First-principles data

| Crystal | Symmetry | Theory | Result |
|---|---|---|---|
| Zr3PbO | Cmcm | DFT-r2SCAN | formation energy relative to the convex hull 120 meV per atom; cohesive energy 5.80 eV atom⁻¹; DOS at the Fermi level 0.71 per eV per atom; bare electronic specific heat coefficient γ 8.35 mJ/(mol K²); mass per unit volume 8.84 g/cm³; formation energy E_f calculated with spin–orbit coupling (SOC) -1.264 eV atom⁻¹ |
| YMgIn | P63/mmc | DFT-r2SCAN | formation energy relative to the convex hull 63 meV per atom; cohesive energy 3.20 eV atom⁻¹; DOS at the Fermi level 0.18 per eV per atom; bare electronic specific heat coefficient γ 1.29 mJ/(mol K²); mass per unit volume 5.05 g/cm³ |
| La2MgSn | Fm-3m | DFT-r2SCAN | formation energy relative to the convex hull 98 meV per atom; cohesive energy 3.72 eV atom⁻¹; DOS at the Fermi level 0.63 per eV per atom; bare electronic specific heat coefficient γ 5.92 mJ/(mol K²); mass per unit volume 5.70 g/cm³; formation energy E_f calculated with spin–orbit coupling (SOC) -0.509 eV atom⁻¹ |
| Cr3Si-type Ti3Pt | - | DFT-r2SCAN | formation energy relative to the convex hull 0.0 meV per atom; cohesive energy 5.63 eV atom⁻¹; DOS at the Fermi level 0.71 per eV per atom; bare electronic specific heat coefficient γ 6.72 mJ/(mol K²); mass per unit volume 8.82 g/cm³; formation energy E_f calculated with spin–orbit coupling (SOC) -0.702 eV atom⁻¹ |
| Sr3Pd2Sn4 | C2/m | DFT-r2SCAN | formation energy relative to the convex hull 37 meV per atom; cohesive energy 3.69 eV atom⁻¹; DOS at the Fermi level 0.24 per eV per atom; bare electronic specific heat coefficient γ 5.13 mJ/(mol K²); mass per unit volume 6.47 g/cm³; formation energy E_f calculated with spin–orbit coupling (SOC) -0.729 eV atom⁻¹ |
| Mg2Ru5SiP2 | P4/mbm | DFT-r2SCAN | formation energy relative to the convex hull 7 meV per atom; cohesive energy 5.19 eV atom⁻¹; DOS at the Fermi level 0.43 per eV per atom; bare electronic specific heat coefficient γ 10.2 mJ/(mol K²); mass per unit volume 7.68 g/cm³ |
| Nb2CrMn | Fm-3m | DFT-r2SCAN | formation energy relative to the convex hull 105 meV per atom; cohesive energy 4.80 eV atom⁻¹; DOS at the Fermi level 0.44 per eV per atom; bare electronic specific heat coefficient γ 4.16 mJ/(mol K²); mass per unit volume 8.36 g/cm³ |
| Ca2Mg3Ga2 | C2/m | DFT-r2SCAN | formation energy relative to the convex hull 33 meV per atom; cohesive energy 2.45 eV atom⁻¹; DOS at the Fermi level 0.43 per eV per atom; bare electronic specific heat coefficient γ 7.14 mJ/(mol K²); mass per unit volume 2.82 g/cm³ |